formula & space group & theory & result \\
\hline
CdZn$_4$Te$_3$Se$_2$ & Cm & Stillinger-Weber (force field) & unit-cell volume 538.8 Å³; number of formula units Z 2 \\
HgBe$_3$S$_3$Se & P3m1 & AM05 & cell volume (Z = 1) 139.1 Å³ \\
Li$_4$HF$_3$ & Pm$\bar{3}$m & TM & cell volume V (8 atoms) 62.86 Å³; volume per atom 7.858 Å³ \\
Sr$_3$Rh$_2$Zn$_3$ & Pnma & r2SCAN & volume of the conventional unit cell 764.2 Å³; number of formula units Z 4 \\